Calculated properties

1. Cd2ZnS3 (space group Cmc21): r²SCAN lattice thermal conductivity κa at 300 K from r2SCAN BTE calculations 8.14 W/m-K, b-axis κl at T = 300 K obtained by solving the BTE with the r²SCAN functional 8.49 W/m-K, c-axis κ_lat at 300 K from first-principles Boltzmann transport (r²SCAN) 9.04 W/m-K, phonon mean-free-path at a normalised accumulated thermal conductivity of 0.5 at 300 K (Peierls–Boltzmann equation, r²SCAN) 168.2 nm, direction-averaged phonon thermal conductivity of the isotopically pure crystal at 300 K from the Boltzmann transport equation with r2SCAN 8.85 W/m-K, four-phonon contribution to the total scattering rate of heat-carrying phonons at 300 K (BTE, r2SCAN) 22.7 %
2. α-boron suboxide: r²SCAN lattice thermal conductivity κa at 300 K from r2SCAN BTE calculations 269.16 W/m-K, b-axis κl at T = 300 K obtained by solving the BTE with the r²SCAN functional 269.16 W/m-K, c-axis κ_lat at 300 K from first-principles Boltzmann transport (r²SCAN) 200.44 W/m-K, phonon mean-free-path at a normalised accumulated thermal conductivity of 0.5 at 300 K (Peierls–Boltzmann equation, r²SCAN) 733.8 nm, direction-averaged phonon thermal conductivity of the isotopically pure crystal at 300 K from the Boltzmann transport equation with r2SCAN 282.98 W/m-K, four-phonon contribution to the total scattering rate of heat-carrying phonons at 300 K (BTE, r2SCAN) 0.9 %
3. wolframite InTaO4 (space group P2/c): r²SCAN lattice thermal conductivity κa at 300 K from r2SCAN BTE calculations 12.72 W/m-K, b-axis κl at T = 300 K obtained by solving the BTE with the r²SCAN functional 9.54 W/m-K, c-axis κ_lat at 300 K from first-principles Boltzmann transport (r²SCAN) 16.02 W/m-K, phonon mean-free-path at a normalised accumulated thermal conductivity of 0.5 at 300 K (Peierls–Boltzmann equation, r²SCAN) 48.8 nm, direction-averaged phonon thermal conductivity of the isotopically pure crystal at 300 K from the Boltzmann transport equation with r2SCAN 12.77 W/m-K, four-phonon contribution to the total scattering rate of heat-carrying phonons at 300 K (BTE, r2SCAN) 4.0 %